Calculated properties

At the DFT-r2SCAN level, Y₆C₃Te₂ (C2/m, no. 12) shows a net magnetic moment of 1.25 μB per formula unit.
At the DFT-PBEsol level, Eu₂Zn₄SiGe₃ (Amm2, no. 38) (remark: another spin order may be lower) shows a net magnetic moment of 13.84 μB per formula unit.
At the DFT-r2SCAN level, cesium palladium phosphide (Cs₅PdP₂) (Cmcm, no. 63) shows a net magnetic moment of 0.00 μB per formula unit.
According to DFT-r2SCAN, strontium rhodium palladium germanide (Sr₂RhPd₃Ge₄) (P4̄m2, no. 115) has a net magnetic moment of 0.00 μB per formula unit.
At the rev-vdW-DF2 level, C2HO2NS2 (P21/c) shows a net magnetic moment of 0.00 μB per formula unit.
According to PBE+U, lithium manganese iron oxide (Li₄MnFe₃O₈) (P1̄, no. 2) (remark: other calculations of this phase find no net moment) has a net magnetic moment of 0.99 μB per formula unit.
At the DFT-r2SCAN level, potassium lithium thorium phosphide (KLi₂ThP₂) (R3̄m, no. 166) shows a net magnetic moment of 0.00 μB per formula unit.
According to r²SCAN+rVV10, thorium oxide (Th₄O₇) (Fd3̄m, no. 227) has a net magnetic moment of 0.00 μB per formula unit.
According to DFT-r2SCAN, actinium protactinium oxide (AcPa₃O₈) (R3̄m, no. 166) has a net magnetic moment of 2.00 μB per formula unit.
At the r²SCAN+rVV10 level, scandium magnesium oxide (Sc₉Mg₃O₂) (P3̄m1, no. 164) (remark: the magnetic order is undecided) shows a net magnetic moment of 0.6 μB per formula unit.
According to DFT-PBEsol, Cs₂La₃Th₃Ge₅Se₇ (P1, no. 1) has a net magnetic moment of 0.00 μB per formula unit.
According to DFT-r2SCAN, CaPtZn (Pnma) has a net magnetic moment of 0.00 μB per formula unit.
According to DFT-HSE06, GeSi₈C₉ (I4̄m2, no. 119) has a net magnetic moment of 0.00 μB per formula unit.
At the DFT-r2SCAN level, Ta3Ni4Ru2Ga3 (I4/mmm) shows a net magnetic moment of 0.00 μB per formula unit.
According to r²SCAN+rVV10, Mo6RuCo (Pm-3) (remark: another spin order may be lower) has a net magnetic moment of 2.91 μB per formula unit.
According to DFT-r2SCAN, the Ca-Pt-Zn compound Ca₂Pt₂Zn (Fdd2, no. 43) has a net magnetic moment of 0.00 μB per formula unit.
At the DFT-r2SCAN level, Ca2Cu12Zn5 (R-3m) shows a net magnetic moment of 0.00 μB per formula unit.
According to DFT (LDA), molybdenum gold selenide (Mo₂AuSe₄) (Fd3̄m, no. 227) (remark: not the ground state) has a net magnetic moment of 0.91 μB per formula unit.
According to DFT-r2SCAN, rhombohedral CrCl₃ has a net magnetic moment of 3.0 μB per formula unit.
At the TASK level, the Mg-Ni-Ga compound MgNi₆Ga (P4/mmm, no. 123) shows a net magnetic moment of 2.25 μB per formula unit.
At the DFT-r2SCAN level, LaPdSb2 (P4/nmm) shows a net magnetic moment of 0.00 μB per formula unit.
At the optB88-vdW level, the Mn-Co-Al compound MnCoAl₂ (P4/mmm, no. 123) shows a net magnetic moment of 1.43 μB per formula unit.
According to DFT-r2SCAN, scandium selenide (Sc₅Se₃) (Pnma, no. 62) has a net magnetic moment of 0.00 μB per formula unit.
According to DFT-PBEsol, LiBa2Sn6 (P-3m1) has a net magnetic moment of 0.00 μB per formula unit.